HSE06 + spin-orbit coupling run on C6H8AgN3O2 (P21), holes (remark: The holes are so heavy that they may hop rather than move in bands, which the calculation assumes) finished: S (900 K, doping 1e+18 cm⁻³) = 795 μV K⁻¹, S (900 K, doping 1e+19 cm⁻³) = 596 μV K⁻¹, S (900 K, doping 1e+20 cm⁻³) = 398 μV K⁻¹, S (900 K, doping 1e+21 cm⁻³) = 198 μV K⁻¹
r²SCAN+SOC run on Ta-Ru-Cu compound Ta₅Ru₆Cu (Immm), neutral H in an interstitial position (Hᵢ), 24-site supercell finished: density of states within about 0.4 eV of the Fermi energy = 0.523 states/eV per atom
r²SCAN run on tantalum cobalt silicide TaCoSi (P2₁/m) finished: R at λ = 450 nm = 51 %, R at λ = 550 nm = 54 %, R at λ = 633 nm = 55 %, R at λ = 650 nm = 56 %
r²SCAN+rVV10 run on Rb₂ZnGeSe₄ (I4̄2m) finished: heat capacity per unit mass at constant volume and 298 K = 0.306 J/g·K
r²SCAN run on strontium aluminum phosphide Sr₃Al₂P₄ (C2/c) finished: square root of the per-axis mean-square displacement (MSD) of Sr at 298 K = 0.105 Å, square root of the per-axis mean-square displacement (MSD) of Al at 298 K = 0.086 Å, square root of the per-axis mean-square displacement (MSD) of P at 298 K = 0.090 Å
PBE0 run on wurtzite AlN (P6₃mc), complex formed by Be substituting for Al and S substituting for N (Be_Al–S_N) (remark: at or just beyond a band edge in HSE06) finished: E(−/0) - E_VBM = 6.15 eV, E_CBM - E(−/0) = 0.18 eV
r²SCAN run on Pa-Pd-Bi compound PaPd₆Bi (P4/mmm) finished: cell volume per atom = 17.5 A^3/atom
PET-OMat-S (machine-learned potential) run on rock-salt NpN finished: bulk modulus K = 135 GPa